CaRh2O4 in Fd-3m by DFT (r2SCAN) → energy separation ΔE to the next valence band 0.24 eV
PrZn2PN4 in I-42m by DFT (r2SCAN) → energy separation ΔE to the next valence band 0.56 eV
Sr2SnS4 in P21/c by r²SCAN+rVV10 → energy separation ΔE to the next valence band 0.00 eV
LiPr2(CN2)2F3 in C2/c by DFT (r2SCAN) → energy separation ΔE to the next valence band 0.00 eV
Rb2KGaBr4 in P2/m by r²SCAN+rVV10 → energy separation ΔE to the next valence band 1.09 eV
Cs5In(P2Se6)2 in P42/m by r²SCAN+rVV10 → energy separation ΔE to the next valence band 0.06 eV
Fr4TlF5 in I4 by DFT (r2SCAN) → energy separation ΔE to the next valence band 0.99 eV
NaLi2Rh3O6 in C2/m by DFT (r2SCAN) → energy separation ΔE to the next valence band 0.06 eV
TeSe2 in P21/c by r²SCAN+rVV10 → energy separation ΔE to the next valence band 0.00 eV
C22H22N4 in P-1 by r²SCAN+rVV10 → energy separation ΔE to the next valence band 0.00 eV
RbSr2AtO6 in R-3 by DFT (r2SCAN) → energy separation ΔE to the next valence band 0.03 eV
Ca2NF in R-3m by DFT (r2SCAN) → energy separation ΔE to the next valence band 0.00 eV
Ca2AlO3Br in P4/nmm by r²SCAN+rVV10 → energy separation ΔE to the next valence band 0.00 eV
TiO2 in P3121 by DFT (r2SCAN) → energy separation ΔE to the next valence band 0.00 eV
Li4GaAl3O8 in R-3m by DFT (r2SCAN) → energy separation ΔE to the next valence band 0.00 eV
MgB2C2 in Cmce by DFT (r2SCAN) → energy separation ΔE to the next valence band 0.00 eV
Ca5TaN5 in Pbcm by DFT (r2SCAN) → energy separation ΔE to the next valence band 0.00 eV
C14H4N2O8Zn2 in P42/mnm by r²SCAN+rVV10 → energy separation ΔE to the next valence band 0.00 eV
C4H10Sb in P-1 by r²SCAN+rVV10 → energy separation ΔE to the next valence band 0.05 eV
Cs2DyTmSe4 in P2/m by r²SCAN+rVV10 → energy separation ΔE to the next valence band 0.00 eV
CaZrCl6 in P-31c by r²SCAN+rVV10 → energy separation ΔE to the next valence band 0.00 eV
CH6N5NaO3 in C2/c by r²SCAN+rVV10 → energy separation ΔE to the next valence band 0.03 eV
K3PO3S in R3c by DFT (r2SCAN) → energy separation ΔE to the next valence band 0.00 eV
SrZnF4 in I41/a by DFT (r2SCAN) → energy separation ΔE to the next valence band 0.00 eV
antifluorite Na2Te by r²SCAN+rVV10 → energy separation ΔE to the next valence band 0.00 eV
C9H11N3S2 in P-1 by r²SCAN+rVV10 → energy separation ΔE to the next valence band 0.01 eV
La5GaTe8 in I-4 by r²SCAN+rVV10 → energy separation ΔE to the next valence band 0.39 eV
C8H8O3S in P21/c by r²SCAN+rVV10 → energy separation ΔE to the next valence band 0.00 eV
LiPmGeO4 in Pbcn by DFT (r2SCAN) → energy separation ΔE to the next valence band 0.00 eV
BaAg2Te2Se6 in P-1 by r²SCAN+rVV10 → energy separation ΔE to the next valence band 0.27 eV
Dy3BiO7 in Cmcm by DFT (r2SCAN) → energy separation ΔE to the next valence band 0.03 eV
SnSb4Se7 in P21/m by r²SCAN+rVV10 → energy separation ΔE to the next valence band 0.40 eV